trigonal Mo2 O8 Rb1 V1 in No. 164 was studied in r2SCAN+U, where its magnetic moment equals 0.00 μB/formula unit.
Within r2SCAN meta-GGA, cubic Dy2 Mg1 Rh1 in No. 225 (remark: 4f moments left out) is found to have a total spin moment per formula unit of 0.00 μB.
Within r2SCAN meta-GGA, tetragonal Sn4 Ti1 V1 in No. 140 is found to have a total spin moment of 0.77 μB per formula unit.
Within r2SCAN meta-GGA, hexagonal Cs1 Cu1 Te1 in No. 194 is found to have a total magnetic moment of 0.00 μB/formula unit.
RaGe2 in I41/amd was studied in r2SCAN meta-GGA, where its M_tot per f.u. equals 0.00 Bohr magnetons.
Within HSE06+D3, rhombohedral Bi1 Sc1 Te3 in No. 160 is found to have a net moment of 0.00 μB/formula unit.
Within r2SCAN+U, monoclinic O9 Ti1 V3 in No. 9 (remark: the magnetic order is undecided) is found to have a magnetic moment per formula unit of 1.00 μB.
tetragonal Se7 Sr3 V2 in No. 139 was studied in GAM (remark: another spin order may be lower), where its total magnetic moment equals 2.33 μB per formula unit.
Within r2SCAN meta-GGA, Cr2TiVN4 in Cm (remark: doubtful) is found to have a total spin moment of 0.00 μB/formula unit.
Within r2SCAN+rVV10, CsCuZrSe3 in Cmcm is found to have a total magnetic moment of 0.00 μB per formula unit.
monoclinic O4 Sn1 Ti1 in No. 13 was studied in HSE06 hybrid DFT, where its total magnetic moment equals 0.00 μB per formula unit.
tetragonal O6 Ta1 Ti1 V1 in No. 102 was studied in DFT (PBE), where its net magnetic moment equals 2.00 μB per formula unit.